Calculated properties

ε-iron was studied in GGA-PBE, where its unit cell volume (2 atoms) equals 20.44 Å³. Within PET-OMat-S (machine-learned potential), Pb5C3Ge2 [I-4m2] is found to have a conventional cell volume (Z = 2) of 487.4 Å³ and a volume per atom of 24.37 Å³.